DFT results

Crystal & Space group & Method & Remark & Result \\
\hline
SmHIBr & R3m, No. 160 & r²SCAN+rVV10 & - & unit cell volume (hexagonal axes) 304.6 Å³; number of formula units Z 3; volume per atom 25.38 Å³ \\
AgCuNiSn & P2$_1$/m, No. 11 & MACE-MPA-0 (machine-learned potential) & - & unit cell volume 124.1 Å³; number of atoms in the cell 8; volume per atom 15.51 Å³ \\
AgTeCl$_6$ & Fm$\bar{3}$m, No. 225 & r²SCAN & - & unit cell volume (Z = 4) 1042 Å³ \\
U2Pt2In & P4/mbm & MACE-MPA-0 (machine-learned potential) & not the ground state & unit cell volume (10 atoms) 221.1 Å³ \\
Zr5TiIn4 & P4/mmm & r²SCAN & - & unit cell volume 217.4 Å³; number of formula units Z 1 \\
Ti$_4$HfSiN$_2$ & P$\bar{6}$m2, No. 187 & GGA-PBEsol & - & unit cell volume (Z = 1) 105.7 Å³ \\
Ir$_4$GeSi$_3$ & R3, No. 146 & PET-OMat-S (machine-learned potential) & - & unit cell volume (hexagonal axes) 335.2 Å³; number of formula units Z 3; volume per atom 13.97 Å³ \\
La2P & I41/amd & GAM & - & unit cell volume 416.1 Å³; number of atoms in the cell 12; volume per atom 34.68 Å³ \\
CsLuSe2 & P63/mmc & r²SCAN & - & unit cell volume (Z = 2) 250.5 Å³ \\
O3-type KCrO$_2$ & - & r²SCAN+U & - & unit cell volume (hexagonal axes, Z = 3) 144.2 Å³ \\
Al$_3$InAs$_4$ & P$\bar{4}$3m, No. 215 & GGA-PBEsol & - & unit cell volume 192.9 Å³; number of formula units Z 1; volume per atom 24.11 Å³ \\
ZrMoSe$_4$ & P2/m, No. 10 & r²SCAN+rVV10 & - & unit cell volume 135.4 Å³; number of atoms in the cell 6 \\
zinc-blende InP & F-43m & r²SCAN & - & unit cell volume 205.9 Å³; number of atoms in the cell 8 \\
MgS & R3m & vdW-DF-C09 & - & unit cell volume (hexagonal axes, Z = 9) 417.0 Å³ \\
Sc$_2$Sn & Cmcm, No. 63 & r²SCAN & - & unit cell volume (Z = 4) 274.0 Å³; volume per atom 22.83 Å³ \\
MoRu2B & Cmcm & r²SCAN & - & unit cell volume 192.5 Å³; number of atoms in the cell 16; volume per atom 12.03 Å³ \\
PrMgPb7 & F-43m & r²SCAN+rVV10 & - & unit cell volume (Z = 4) 1092 Å³ \\
chalcopyrite AgGaS2 & I-42d & SCAN+rVV10 & - & unit cell volume (16 atoms) 338.5 Å³ \\
CaCl$_2$ & Fm$\bar{3}$m, No. 225 & GGA-PBEsol & - & unit cell volume (Z = 4) 290.6 Å³ \\
Al$_4$AsS$_3$ & I4/mmm, No. 139 & HSE12 & - & unit cell volume (Z = 2) 274.3 Å³ \\
TiNbCSi & R3m & SevenNet-l3i5 (machine-learned potential) & - & unit cell volume (hexagonal axes, 12 atoms) 162.4 Å³ \\
Sr$_2$InO$_3$H & I4mm, No. 107 & GGA-PBEsol & - & unit cell volume (Z = 2) 216.5 Å³; volume per atom 15.46 Å³ \\
Ru$_5$Ir & Cmmm, No. 65 & GGA-PBEsol & - & unit cell volume (12 atoms) 161.8 Å³; volume per atom 13.48 Å³ \\
Cs$_4$P$_3$Cl$_3$ & Cm, No. 8 & LDA & - & unit cell volume 691.6 Å³; number of atoms in the cell 20; volume per atom 34.58 Å³ \\
In$_4$Al$_2$N$_5$P & P3m1, No. 156 & r²SCAN+SOC & - & unit cell volume (12 atoms) 184.2 Å³ \\
In$_2$CS & P3m1, No. 156 & PBE+D3(BJ) & - & unit cell volume 84.97 Å³; number of atoms in the cell 4 \\
LaIr$_3$Zn$_2$ & P6/mmm, No. 191 & BEEF-vdW & - & unit cell volume (Z = 1) 108.3 Å³ \\
Mn$_3$ZnC & Pm$\bar{3}$m, No. 221 & mBEEF & - & unit cell volume (Z = 1) 62.92 Å³ \\
Zr3Rh2AuAl3 & P-62m & HSE & - & unit cell volume (9 atoms) 157.8 Å³ \\
Ta$_2$MoLi & P4/mmm, No. 123 & optB88-vdW & - & unit cell volume (4 atoms) 64.64 Å³ \\
PtGe & P2$_1$3, No. 198 & MS-PBEl & - & unit cell volume 128.5 Å³; number of atoms in the cell 8 \\
PbThF$_6$ & P$\bar{6}$m2, No. 187 & r²SCAN+rVV10 & - & unit cell volume (Z = 1) 111.9 Å³ \\